First-principles data

pyrochlore Ho2O7Ru2 by r2SCAN → separation of the two highest valence bands in the VBM spin channel 0.00 eV
Bi2FeGaO6 (P2_1/c) by r²SCAN+U → separation of the two highest valence bands in the VBM spin channel 0.00 eV
FeHfO6Sb (P4_2nm) by r²SCAN+U → separation of the two highest valence bands in the VBM spin channel 0.26 eV
O13P3Sr5 (P6_3/m) by r2SCAN → separation of the two highest valence bands in the VBM spin channel 0.00 eV
K3Na2O6Os (C2/m) by r2SCAN → separation of the two highest valence bands in the VBM spin channel 1.35 eV
Cl6In2Np (P4_2/mnm) by r²SCAN+rVV10 → separation of the two highest valence bands in the VBM spin channel 0.31 eV
Zn2Mn(PO4)2 (P21/c) by r²SCAN+U → separation of the two highest valence bands in the VBM spin channel 0.45 eV
marinite CoLi2O8S2 by r²SCAN+U → separation of the two highest valence bands in the VBM spin channel 0.04 eV
MnS2Zn (P3m1) by r2SCAN → separation of the two highest valence bands in the VBM spin channel 0.11 eV
PbNi(SeO3)2 (Pnma) by r²SCAN+U → separation of the two highest valence bands in the VBM spin channel 0.00 eV
CuF6PbRb2 (I4/m) by r2SCAN → separation of the two highest valence bands in the VBM spin channel 0.58 eV
AlCoS7Y3 (P6_3) by r2SCAN → separation of the two highest valence bands in the VBM spin channel 0.01 eV
Ca3IrNaO6 (R-3c) by r2SCAN → separation of the two highest valence bands in the VBM spin channel 0.00 eV
O7P2Sb (P2_1) by r2SCAN → separation of the two highest valence bands in the VBM spin channel 2.61 eV
Ca2O6TiV (C2/m) by r²SCAN+U → separation of the two highest valence bands in the VBM spin channel 1.29 eV
Li3Np2TiS6 (C2/m) by r2SCAN → separation of the two highest valence bands in the VBM spin channel 0.00 eV
BaBiEu2Na3Sb2 (Amm2) by r²SCAN+rVV10 → separation of the two highest valence bands in the VBM spin channel 0.00 eV
BaCoPr2S5 (I4/mcm) by r2SCAN → separation of the two highest valence bands in the VBM spin channel 0.17 eV
FrCmCl4 (P-1) by r²SCAN+rVV10 → separation of the two highest valence bands in the VBM spin channel 0.01 eV
AgCrCs2I6 (Fm-3m) by r²SCAN+U+rVV10 → separation of the two highest valence bands in the VBM spin channel 0.00 eV